Q: What does r2SCAN meta-GGA give for CaPdP2O7 (space group Imma) (at 300 K)?
A: The 50% thermal conductivity accumulation frequency is 65 cm⁻¹ and the 90% thermal conductivity accumulation frequency is 202 cm⁻¹.